DFT results

Q: What does DFT (r2SCAN) give for AgZnGa2 [C2/c]?
A: The energy above hull is 85 meV/atom, the cohesive energy is 2.45 eV/atom, the states at Fermi level is 0.26 per eV per atom, the unenhanced Sommerfeld coefficient is 2.44 mJ/(mol K²) and the density is 7.69 g/cm³.

Q: What does DFT (r2SCAN) give for Sr2RhIrSn4 [Amm2, #38]?
A: The energy above hull is 2 meV/atom, the cohesive energy is 4.29 eV/atom, the states at Fermi level is 0.42 per eV per atom, the unenhanced Sommerfeld coefficient is 8.00 mJ/(mol K²), the density is 8.03 g/cm³ and the formation energy with spin-orbit coupling is -0.638 eV/atom.